Crystal, Space group, Functional, Result
Hg3Re4Ti5, P4/mmm, r2SCAN+rVV10, weighted surface energy of the Wulff shape 1.46 J/m2; fraction of the Wulff shape covered by the predominant {hkl} family 58 %; equilibrium crystal shape (ECS) flatness 2.76; elongation of the equilibrium morphology 1; Wulff shape sphericity Ψ 0.77; formation energy of a 5 nm nanoparticle -0.069 eV atom⁻¹
CeTeBr, Pnma, r2SCAN+rVV10, weighted surface energy of the Wulff shape 0.31 J/m2; formation energy of a 5 nm nanoparticle -1.792 eV atom⁻¹
CsI5Th2, P-1, r2SCAN+rVV10, weighted surface energy of the Wulff shape 0.22 J/m2; fraction of the Wulff shape covered by the predominant {hkl} family 61 %; equilibrium crystal shape (ECS) flatness 3.15; elongation of the equilibrium morphology 1.16; Wulff shape sphericity Ψ 0.71; formation energy of a 5 nm nanoparticle -1.244 eV atom⁻¹
CaP2Zn2, P-3m1, r2SCAN meta-GGA, weighted surface energy of the Wulff shape 0.56 J/m2; fraction of the Wulff shape covered by the predominant {hkl} family 82 %; equilibrium crystal shape (ECS) flatness 1.065; elongation of the equilibrium morphology 1; Wulff shape sphericity Ψ 0.84; formation energy of a 5 nm nanoparticle -0.753 eV atom⁻¹
Li2MnN, P6/mmm, r2SCAN meta-GGA, weighted surface energy of the Wulff shape 0.73 J/m2; equilibrium crystal shape (ECS) flatness 1; formation energy of a 5 nm nanoparticle -0.427 eV atom⁻¹
CsNb4S4Ta18, P4/mmm, r2SCAN meta-GGA, weighted surface energy of the Wulff shape 0.62 J/m2; fraction of the Wulff shape covered by the predominant {hkl} family 78 %; equilibrium crystal shape (ECS) flatness 6.66; elongation of the equilibrium morphology 1; Wulff shape sphericity Ψ 0.54; formation energy of a 5 nm nanoparticle -0.220 eV atom⁻¹
Co4Si2Sr, P4/nmm, r2SCAN meta-GGA, weighted surface energy of the Wulff shape 0.66 J/m2; fraction of the Wulff shape covered by the predominant {hkl} family 71 %; equilibrium crystal shape (ECS) flatness 4.76; elongation of the equilibrium morphology 1; Wulff shape sphericity Ψ 0.63; formation energy of a 5 nm nanoparticle -0.195 eV atom⁻¹
magnesium difluoride (MgF2), Pnma, r2SCAN+rVV10, weighted surface energy of the Wulff shape 0.67 J/m2; fraction of the Wulff shape covered by the predominant {hkl} family 26 %; equilibrium crystal shape (ECS) flatness 1.57; elongation of the equilibrium morphology 1.04; Wulff shape sphericity Ψ 0.89; formation energy of a 5 nm nanoparticle -3.703 eV atom⁻¹